Simulation summary

r2SCAN predicts that LiCuO (space group F-43m) has a conventional cell volume (12 atoms) of 116.0 Å³. r2SCAN+rVV10 gives Ta2VSe2S4 (space group R3m) a conventional cell volume (hexagonal axes) of 538.4 Å³ and a number of formula units Z of 3. PBEsol predicts that B2 AlRu (space group Pm-3m) has a conventional cell volume of 26.38 Å³ and a number of formula units Z of 1. LDA predicts that Zr10Au3Al3 (space group Fmm2) has a conventional cell volume (Z = 4) of 1242 Å³. MACE-MPA-0 (machine-learned potential) gives PbS2 (lead(IV) sulfide) (space group Pnma) (remark: doubtful: it relaxed to a cell whose proportions differ from the given one's by over 8%) a conventional cell volume (12 atoms) of 321.3 Å³. r2SCAN+U predicts that SrFe2O3(O2) (space group P2/c) has a conventional cell volume of 945.6 Å³ and a number of atoms in the cell of 80. rev-vdW-DF2 predicts that GaScB2N4 (space group P3m1) has a conventional cell volume of 73.66 Å³ and a number of atoms in the cell of 8. HSE06 gives double perovskite MgLa2ZrO6 a conventional cell volume (20 atoms) of 264.0 Å³ and a volume per atom of 13.20 Å³. PBEsol predicts that Fe13Sn3 (space group Pm-3m) has a conventional cell volume (Z = 1) of 200.5 Å³ and a volume per atom of 12.53 Å³. r2SCAN predicts that NiAg4Cu3 (space group C2/m) has a conventional cell volume (Z = 2) of 229.4 Å³ and a volume per atom of 14.34 Å³. LDA predicts that ZnO (space group P63/mmc) has a conventional cell volume of 51.02 Å³, a number of atoms in the cell of 4 and a volume per atom of 12.75 Å³. r2SCAN+U gives GaMoO4 (space group I41md) a conventional cell volume (24 atoms) of 254.6 Å³.